Ba6IrAg (P-31c)
functional: DFT-r2SCAN
remark: metallic, and in good metals electrons carry most of the heat
B/G: 1.94
longitudinal sound velocity vL: 2.09 km/s
speed of sound (transverse waves): 1.16 km/s
vm: 1.29 km/s
Debye temp.: 103 K
κ_min: 0.18 W/(m·K)

In3La5Sr (P-62m, no. 189)
functional: DFT-r2SCAN
remark: metallic, and in good metals electrons carry most of the heat
B/G: 1.90
longitudinal sound velocity vL: 3.29 km/s
speed of sound (transverse waves): 1.83 km/s
vm: 2.04 km/s
Debye temp.: 188 K
κ_min: 0.37 W/(m·K)

CuAg2BaF6 (P21/c, no. 14)
functional: DFT-r2SCAN
B/G: 4.96
longitudinal sound velocity vL: 3.60 km/s
speed of sound (transverse waves): 1.43 km/s
vm: 1.62 km/s
Debye temp.: 194 K
κ_min: 0.58 W/(m·K)

ZnIr4Ca2P3 (P-4m2, no. 115)
functional: DFT-r2SCAN
remark: metallic, and in good metals electrons carry most of the heat
B/G: 2.83
longitudinal sound velocity vL: 4.98 km/s
speed of sound (transverse waves): 2.44 km/s
vm: 2.74 km/s
Debye temp.: 322 K
κ_min: 0.85 W/(m·K)